{"compound": "LiNbO3", "space_group": "Amm2", "method": "PET-MAD-S 1.6 (machine-learned potential)", "volume of the unit cell (10 atoms) [Å³]": 124.3, "volume per atom [Å³]": 12.43}
{"compound": "ZrZn7", "space_group": "Fm-3m", "method": "PBEsol", "cell volume V [Å³]": 499.4, "number of atoms in the cell": 32}
{"compound": "BaSrBiTaO6", "space_group": "Cm", "method": "r2SCAN", "conventional cell volume (Z = 2) [Å³]": 305.9}
{"compound": "Cu2InAlOSe3", "space_group": "P1", "method": "MACE-MPA-0+D3(BJ) (machine-learned potential)", "unit-cell volume (8 atoms) [Å³]": 156.9, "volume per atom [Å³]": 19.61}
{"compound": "ordered Cd0.8Hg0.2Te", "space_group": "R3m", "method": "WC", "volume of the conventional unit cell (hexagonal axes, 30 atoms) [Å³]": 1017}
{"compound": "SrPdZn2Si", "space_group": "Imm2", "method": "r2SCAN", "unit cell volume (10 atoms) [Å³]": 192.6}
{"compound": "YCuSi", "space_group": "P4/nmm", "method": "LDA", "cell volume V (Z = 2) [Å³]": 103.9}
{"compound": "LaRu2SiP", "space_group": "Fmm2", "method": "r2SCAN", "cell volume V (Z = 4) [Å³]": 348.4, "volume per atom [Å³]": 17.42}